Computed values

MoIr2Co (space group Amm2) / MACE-MPA-0 (machine-learned potential) / volume: 13.7 Å^3/atom
Al3B3P4As2 (space group P3m1) / r2SCAN meta-GGA / direction-averaged hole mass mh (harmonic mean): 0.359 m0 / Hill-averaged shear modulus GH: 70.86 GPa / Young's modulus (Voigt–Reuss–Hill average): 173.4 GPa / single-crystal elastic constant C11: 194.0 GPa / single-crystal elastic constant C12: 47.94 GPa
kesterite Cu2ZnGeS4 (space group I-4) / r2SCANh / ΔEf: -0.61 eV per atom
rhombohedral Bi2Te3 (space group R-3m) / r2SCAN+rVV10 / mean coefficient of linear thermal expansion at 1000 K: 13.5 ppm/K